Calculations on BaSc2Se4 in P2/m with r2SCAN meta-GGA yield a magnetic moment of 0.00 μB/formula unit.
Calculations on rhombohedral Mn₂SeTe in R3m with DFT (PBEsol) (remark: not the ground state) yield a magnetic moment of 9.82 μB/formula unit.
With DFT (PBE), we obtain for orthorhombic TmAu in Cmcm (remark: 4f moments left out) a net magnetic moment of 0.00 μB per formula unit.
With DFT (PBE), we obtain for minrecordite (CaZn(CO₃)₂) a net moment of 0.00 μB/formula unit.
With HLE17, we obtain for Mn4NiAl5 in P4/mmm (remark: other calculations of this phase find no net moment) a net moment of 12.34 μB/formula unit.
Calculations on monoclinic CoSb2 in P21/c with r2SCAN meta-GGA yield a magnetic moment per formula unit of 0.00 μB.
With r2SCAN meta-GGA, we obtain for LuB4 in P4/mbm a total magnetic moment of 0.00 μB/formula unit.
Calculations on triclinic NiTa₂Cl₁₂ in P1̄ with r2SCAN meta-GGA (remark: another spin order may be lower) yield a total spin moment of 2.00 μB/formula unit.
With DFT-LDA, we obtain for HfTa2Fe3 in P4/mmm a net moment per formula unit of 1.67 μB.
Calculations on orthorhombic PuSb₂ in Cmce with r2SCAN meta-GGA (remark: other calculations of this phase find no net moment) yield a total spin moment per formula unit of 4.93 μB.
Calculations on NaCl-type InTe with r²SCAN+rVV10 yield a total magnetic moment per formula unit of 0.00 μB.
With HSE06 hybrid DFT, we obtain for tetragonal TaFeNi₂ in P4/mmm (remark: doubtful: the cell isn't fully relaxed) a net magnetic moment of 0.89 μB per formula unit.